{"compound": "CaLu2O4", "space_group": "Pnma", "method": "DFT-HSE06", "phonon thermal conductivity along a at 300 K from the BTE with HSE06 force constants [W/mK]": 1.83, "HSE06-BTE κ_l ∥ b at 300 K [W/mK]": 4.44, "lattice thermal conductivity along the c axis at 300 K (BTE, HSE06) [W/mK]": 1.72, "phonon mean free path at 50% cumulative lattice thermal conductivity at 300 K (BTE, HSE06) [nm]": 9.1, "HSE06-BTE average κ_lat at 300 K with no isotope scattering [W/mK]": 2.67, "fractional four-phonon scattering rate Γ_4/Γ_tot of heat-carrying phonons at 300 K from the HSE06 Boltzmann transport equation (BTE) [%]": 15.0}